Cs2RbCr2Br7 (I4/mmm) was studied in r2SCAN+U+rVV10, where its Rb quadrupolar coupling constant CQ (absolute value) equals 0.393 MHz, its highest nuclear quadrupole resonance frequency of rubidium equals 0.197 MHz, its EFG tensor eigenvalue Vzz for Cr equals -0.65 ×10²¹ V/m², its chromium electric field gradient (EFG) asymmetry parameter equals 0.00, its Cr quadrupolar coupling constant CQ (absolute value) equals 2.37 MHz and its highest nuclear quadrupole resonance frequency of chromium equals 1.19 MHz.
YbIrIn5 (P4/mmm) was studied in r²SCAN, where its spectral width of the hyperbolic regime equals 0.00 eV and its average interband dielectric loss factor ε″ over the 800–2500 nm band equals 36.
Within r²SCAN, CaSc2HfS6 (R3) is found to have an electron density-of-states effective mass of 9.6 m0, an effective density of states at the conduction band edge at 300 K of 7.4e+20 cm^-3, an energy difference between the first and second conduction bands of 0.02 eV, a mh* of 0.82 m0, a m*_DOS,h of 0.82 m0 and a valence-band effective DOS at 300 K of 1.9e+19 cm^-3.
As measured, PbTeO3 (tetragonal) has a density of 7.531 g/cm³ (calculated from X-ray cell). Within r²SCAN, lead tellurite (P41) is found to have a ΔE_hull of 0.0 meV/atom, a cohesive energy of 3.94 eV atom⁻¹, a density of 7.37 g/cc and an E_form (SOC) of -1.143 eV atom⁻¹.
Within r²SCAN, Mn replacing Ga neighboring H in an interstitial position in hexagonal gallium nitride is found to have a (+/2+) charge transition level above the VBM of 0.13 eV and a (0/+) charge transition level above the VBM of 0.92 eV.
Within r2SCAN+rVV10, the neutral Cd vacancy in Cd4Te3Se (P-43m) (Cd-rich conditions) is found to have a defect formation energy (no ionic relaxation) of 3.27 eV.
MnNi7 (Fm-3m) (-0.75% biaxial strain in the (001) plane) was studied in HSE06 (remark: doubtful: the cells may be in different spin or electronic states, so their differences needn't come from the stated change), where its lowest q = 0 optical phonon frequency ν_opt (minus sign if imaginary) equals 140.6 cm-1.
Within r2SCAN+rVV10, BeAl2SiN4 (I-4) is found to have a volume per atom of 9.3 Å3/atom.
Within r2SCAN+rVV10, MoTeS (R3m) (at 300 K) is found to have a median group velocity of heat-carrying phonons along the direction of highest thermal conductivity of 2.3 km/s and a median phonon lifetime (heat-carrying modes, κ_max direction) of 34 ps.
Ba2CuIO6 (I4/mmm) was studied in r²SCAN, where its λ at the reflectance dip equals 430 nm and its minimum reflectance of the dip equals 5 %.
RbCuF4 (I4/mcm) was studied in r2SCAN+U, where its elongation of the Wulff shape equals 1.222, its ECS flatness equals 1, its Wulff area fraction of the main facet family equals 38 %, its mean specific surface energy of the Wulff polyhedron equals 0.20 J/m², its formation energy at a particle size of 5 nm equals -2.061 eV atom⁻¹ and its equilibrium crystal shape (ECS) sphericity Ψ equals 0.93.
Within r2SCAN+rVV10, Y6SnGe2Se3 (C2/m) is found to have a C_abs/V of a small sphere in water (400–700 nm) of 16 μm²/μm³ and a C_abs/V of a small sphere in water (700–1350 nm) of 6.9 μm²/μm³.
ZrFeNi2Pd2 (Imm2) was studied in LDA, where its total magnetic moment per atom equals 0.60 Bohr magnetons per atom.
Within r²SCAN, La2AgAu3Al4 (P-4m2) is found to have a volume per atom of 20.9 Å3/atom.
CdZn4Se5 (R3m) (-0.75% isotropic strain within the (0001) plane) was studied in PET-MAD-S 1.6 (machine-learned potential), where its lowest q = 0 optical phonon frequency ν_opt (minus sign if imaginary) equals 30.58 cm-1.
Within r²SCAN, La5Ru2Ag (I4/mcm) is found to have a La 5d partial density of states at the Fermi level per eV per La atom of 0.84, a La 4f partial density of states at the Fermi level per eV per La atom of 0.083, a Ru 4d partial density of states at the Fermi level per eV per Ru atom of 0.23 and an Ag 4d partial density of states at the Fermi level per eV per Ag atom of 0.032.
Within r²SCAN, Mg2STe (R3m) is found to have a lowest q = 0 optical phonon frequency ν_opt (minus sign if imaginary) of 31.44 cm-1, an average electronic part of the relative permittivity of 4.495, a static refractive index n(0) averaged over directions of 2.120 and a birefringence n∥ − n⊥ relative to the optic axis of -0.021.
An O-on-N antisite neighboring the Si vacancy in sinoite (disilicon dinitride oxide) was studied in PBE0 (remark: O_N–v_Si(-3) may not be converged; O_N–v_Si can rearrange into a lower defect), where its (3−/2−) charge transition level above the VBM equals 3.75 eV.
Within r²SCAN, BaPdSi3 (I4mm) is found to have an enthalpy of formation of -0.50 eV atom⁻¹.
Pca21 PtGeSe(010) on Pm-3m SrTiO3(100) was studied in r2SCAN+rVV10 with HSE06 band edges, where its VBM of PtGeSe relative to SrTiO3 equals 1.25 eV and its CBM of PtGeSe relative to SrTiO3 equals -1.18 eV.
Within PBEsol on HSE06 bands + SOC, holes in wurtzite GaP (P63mc) is found to have a high-energy cut-off of the phonon spectrum of 48 meV.
RhAu4 (I4/m) was studied in r²SCAN, where its density of states at the Fermi level with spin-orbit coupling equals 0.49 per eV per atom.
Within r2SCAN+rVV10, Sr4SeS3 (P4/mmm) (300 K) is found to have a κ_lat (a axis) of 9.9 W/mK, a LTC along the b-axis of 9.9 W/mK and a κ_lat (c axis) of 7.1 W/mK.
Within PBEsol, Mg2Ta2O7 (C2/m) is found to have an avg. NN distance at the Ta site (4 neighbors) of 1.879 Å.